First-principles data

Task: estimate the r²SCAN result for CePaN2Te (I4mm).
Answer: atomic volume 20.6 Å^3/atom

Q: What does r²SCAN give for Co$_{3}$InSn$_{5}$ (C2/m)?
A: The n(Sn 5s) per atom summed over filled states is 1.6, the occupied Sn 5s band center relative to the Fermi level is -7.19 eV, the n(Sn 5p) per atom summed over filled states is 2.5 and the occupied Sn 5p band center relative to the Fermi level is -3.05 eV.